DFT results

compound, symmetry, functional, result
Ho3HfRh4, P4/mmm, DFT (r2SCAN), unit cell volume (Z = 1) 150.7 Å³; volume per atom 18.84 Å³
auricupride (AuCu₃), -, DFT-PBEsol, unit cell volume (Z = 1) 51.22 Å³
K5AgTe3, P-62m, PET-MAD-S 1.6 (machine-learned potential), conventional cell volume 394.1 Å³; number of atoms in the cell 9; volume per atom 43.79 Å³
ordered Si₀.₅Sn₀.₅, "Fm3̄m, No. 225", DFT-PBEsol, unit cell volume 173.8 Å³; number of atoms in the cell 8
C₁₀H₅ClO₃, "P1̄, No. 2", HSE06+D3, conventional cell volume (Z = 2) 423.3 Å³
BiIrSe₃, "Pnma, No. 62", r2SCAN+rVV10, volume of the conventional unit cell (Z = 4) 460.0 Å³
CoCu4Al7, Cmm2, DFT (LDA), conventional cell volume (Z = 2) 321.7 Å³
GeZnO₂, "Cmmm, No. 65", LDA+U, cell volume (16 atoms) 229.2 Å³
HgGeO₃, "R32, No. 155", PET-OMat-S (machine-learned potential), unit-cell volume (hexagonal axes) 367.6 Å³; number of formula units Z 6
TaV₂C₂, "I4/mmm, No. 139", DFT (r2SCAN), cell volume V 109.4 Å³; number of formula units Z 2
GeSc₂Te₄, "R3m, No. 160", rev-vdW-DF2, unit cell volume (hexagonal axes) 606.3 Å³; number of atoms in the cell 21
Ta₂CoAl₃, "R3̄m, No. 166", DFT (LDA), "conventional cell volume (hexagonal axes, Z = 3) 254.1 Å³"
MgCdHg₂Te₄, "P4̄2m, No. 111", revTPSS, unit cell volume 280.8 Å³; number of formula units Z 1; volume per atom 35.10 Å³
ZrTiSe5S, Pm, GFN1-xTB (tight binding), conventional cell volume 157.3 Å³; number of formula units Z 1
Sc₂InAlN₄, "P4mm, No. 99", hybrid DFT (HSE06), conventional cell volume 88.13 Å³; number of formula units Z 1
NbMoO₅, "Pmma, No. 51", DFT (r2SCAN), unit cell volume (14 atoms) 172.8 Å³; volume per atom 12.35 Å³